First-principles data

Holes in borcarite (Ca₄Mg[B₄O₆(OH)₆](CO₃)₂) was studied in HSE06 + spin-orbit coupling (remark: The holes are so heavy that they may hop rather than move in bands, which the calculation assumes), where its Seebeck coefficient at 300 K (doping 1e+18 per cm³) equals 709 μV/K, its Seebeck coefficient at 300 K (doping 1e+19 per cm³) equals 511 μV/K, its Seebeck coefficient at 300 K (doping 1e+20 per cm³) equals 312 μV/K and its Seebeck coefficient at 300 K (doping 1e+21 per cm³) equals 116 μV/K.
Within r²SCAN + spin-orbit coupling, electrons in CsO₈P₂Sb (space group P3̄, no. 147) is found to have a Seebeck coefficient at 300 K (doping 1e+18 per cm³) of -507 μV/K, a Seebeck coefficient at 300 K (doping 1e+19 per cm³) of -312 μV/K, a Seebeck coefficient at 300 K (doping 1e+20 per cm³) of -138 μV/K and a Seebeck coefficient at 300 K (doping 1e+21 per cm³) of -27 μV/K.
Holes in TiRuIrGa (space group F-43m) was studied in HSE06 + spin-orbit coupling, where its Seebeck coefficient at 300 K (doping 1e+18 per cm³) equals 390 μV/K, its Seebeck coefficient at 300 K (doping 1e+19 per cm³) equals 202 μV/K and its Seebeck coefficient at 300 K (doping 1e+20 per cm³) equals 71 μV/K.
Holes in BiO₆Y₃ (space group Cmc2₁, no. 36) was studied in HSE06 + spin-orbit coupling, where its Seebeck coefficient at 300 K (doping 1e+18 per cm³) equals 534 μV/K, its Seebeck coefficient at 300 K (doping 1e+19 per cm³) equals 338 μV/K, its Seebeck coefficient at 300 K (doping 1e+20 per cm³) equals 158 μV/K and its Seebeck coefficient at 300 K (doping 1e+21 per cm³) equals 48 μV/K.
Within r²SCAN + spin-orbit coupling, electrons in Cu2CdSiSe2S2 (space group Fmm2) is found to have a Seebeck coefficient at 300 K (doping 1e+18 per cm³) of -274 μV/K, a Seebeck coefficient at 300 K (doping 1e+19 per cm³) of -108 μV/K and a Seebeck coefficient at 300 K (doping 1e+20 per cm³) of -31 μV/K.
Holes in K2Se2 (space group P-62m) was studied in HSE06 + spin-orbit coupling, where its Seebeck coefficient at 300 K (doping 1e+18 per cm³) equals 556 μV/K, its Seebeck coefficient at 300 K (doping 1e+19 per cm³) equals 359 μV/K, its Seebeck coefficient at 300 K (doping 1e+20 per cm³) equals 174 μV/K and its Seebeck coefficient at 300 K (doping 1e+21 per cm³) equals 56 μV/K.
Electrons in B6C (space group R-3m) was studied in r²SCAN + spin-orbit coupling (remark: The undoped crystal's own electrons and holes change the coefficient by 10 μV/K or more up to 10²⁰ per cm³ at 300 K, up to 10²⁰ at 600 K and up to 10²¹ at 900 K, and the second set's often at heavier doping and lower temperature too. Those values, of which some even have their sign reversed, hang on the overlap, and on giving electrons and holes the same relaxation time. r2SCAN can close a real gap), where its Seebeck coefficient at 300 K (doping 1e+18 per cm³) equals 46 μV/K, its Seebeck coefficient at 300 K (doping 1e+19 per cm³) equals 46 μV/K, its Seebeck coefficient at 300 K (doping 1e+20 per cm³) equals 40 μV/K and its Seebeck coefficient at 300 K (doping 1e+21 per cm³) equals -15 μV/K.
Holes in orthorhombic GaLaO₃ was studied in HSE06 + spin-orbit coupling, where its Seebeck coefficient at 300 K (doping 1e+18 per cm³) equals 777 μV/K, its Seebeck coefficient at 300 K (doping 1e+19 per cm³) equals 578 μV/K, its Seebeck coefficient at 300 K (doping 1e+20 per cm³) equals 382 μV/K and its Seebeck coefficient at 300 K (doping 1e+21 per cm³) equals 192 μV/K.
Electrons in AgO₈P₂Sb (space group P3̄, no. 147) was studied in r²SCAN + spin-orbit coupling, where its Seebeck coefficient at 300 K (doping 1e+18 per cm³) equals -415 μV/K, its Seebeck coefficient at 300 K (doping 1e+19 per cm³) equals -223 μV/K and its Seebeck coefficient at 300 K (doping 1e+20 per cm³) equals -75 μV/K.
Electrons in BaCaGeO₄ (space group P2₁/m, no. 11) was studied in HSE06 + spin-orbit coupling, where its Seebeck coefficient at 300 K (doping 1e+18 per cm³) equals -391 μV/K, its Seebeck coefficient at 300 K (doping 1e+19 per cm³) equals -201 μV/K and its Seebeck coefficient at 300 K (doping 1e+20 per cm³) equals -63 μV/K.
Within HSE06 + spin-orbit coupling, holes in K₂P₃ (space group Fmmm, no. 69) is found to have a Seebeck coefficient at 300 K (doping 1e+18 per cm³) of 466 μV/K, a Seebeck coefficient at 300 K (doping 1e+19 per cm³) of 272 μV/K, a Seebeck coefficient at 300 K (doping 1e+20 per cm³) of 110 μV/K and a Seebeck coefficient at 300 K (doping 1e+21 per cm³) of 25 μV/K.
Within HSE06 + spin-orbit coupling, holes in AsMg₂O₇P (space group Cm, no. 8) is found to have a Seebeck coefficient at 300 K (doping 1e+18 per cm³) of 672 μV/K, a Seebeck coefficient at 300 K (doping 1e+19 per cm³) of 474 μV/K, a Seebeck coefficient at 300 K (doping 1e+20 per cm³) of 280 μV/K and a Seebeck coefficient at 300 K (doping 1e+21 per cm³) of 109 μV/K.
Electrons in Tl2PbZrSe4 (space group C2/c) was studied in r²SCAN + spin-orbit coupling (remark: The undoped crystal's own electrons and holes change the coefficient by 10 μV/K or more up to 10¹⁸ per cm³ at 900 K, and the second set's often at heavier doping and lower temperature too. Those values hang on the gap, and on giving electrons and holes the same relaxation time. r2SCAN usually makes a gap too narrow. HSE06 gives these bands a gap of 0.82 eV), where its Seebeck coefficient at 300 K (doping 1e+18 per cm³) equals -375 μV/K, its Seebeck coefficient at 300 K (doping 1e+19 per cm³) equals -187 μV/K, its Seebeck coefficient at 300 K (doping 1e+20 per cm³) equals -56 μV/K and its Seebeck coefficient at 300 K (doping 1e+21 per cm³) equals -20 μV/K.
Within r²SCAN + spin-orbit coupling, holes in FIPb (space group P4/nmm, no. 129) is found to have a Seebeck coefficient at 300 K (doping 1e+18 per cm³) of 498 μV/K, a Seebeck coefficient at 300 K (doping 1e+19 per cm³) of 304 μV/K, a Seebeck coefficient at 300 K (doping 1e+20 per cm³) of 141 μV/K and a Seebeck coefficient at 300 K (doping 1e+21 per cm³) of 92 μV/K.
Electrons in NaBrO₂·3H₂O (space group P1̄, no. 2) was studied in r²SCAN + spin-orbit coupling, where its Seebeck coefficient at 300 K (doping 1e+18 per cm³) equals -646 μV/K, its Seebeck coefficient at 300 K (doping 1e+19 per cm³) equals -447 μV/K, its Seebeck coefficient at 300 K (doping 1e+20 per cm³) equals -250 μV/K and its Seebeck coefficient at 300 K (doping 1e+21 per cm³) equals -74 μV/K.
Holes in Ag₃SSe₃V (space group R3m, no. 160) was studied in HSE06 + spin-orbit coupling, where its Seebeck coefficient at 300 K (doping 1e+18 per cm³) equals 455 μV/K, its Seebeck coefficient at 300 K (doping 1e+19 per cm³) equals 266 μV/K, its Seebeck coefficient at 300 K (doping 1e+20 per cm³) equals 144 μV/K and its Seebeck coefficient at 300 K (doping 1e+21 per cm³) equals 67 μV/K.